DFT results

La4MgMo2O12 (space group P-1) by Boltzmann equation in the hybrid HSE06 (remark: without scattering by spins) => max/min LTC anisotropy at 300 K (DFT-HSE06 + BTE) 1.30, lowest directional lattice thermal conductivity at 300 K from the Boltzmann transport equation with HSE06 1.82 W m⁻¹ K⁻¹, directionally averaged HSE06 κL at 300 K 2.17 W m⁻¹ K⁻¹